With DFT-PBEsol, we obtain for Rb₂AgInF₆ (space group Fm3̄m) a volume of the conventional unit cell of 704.7 Å³ and a number of atoms in the cell of 40.

With DFT (r2SCAN), we obtain for fergusonite LuNbO₄ a cell volume V of 284.6 Å³, a number of atoms in the cell of 24 and a volume per atom of 11.86 Å³.

With DFT-PBE, we obtain for Be₂TiN₂ (space group P6₃/mmc) a conventional cell volume (10 atoms) of 76.40 Å³.

With LAK, we obtain for zinc-blende ZnS (space group F4̄3m) a unit cell volume of 163.5 Å³, a number of formula units Z of 4 and a volume per atom of 20.44 Å³.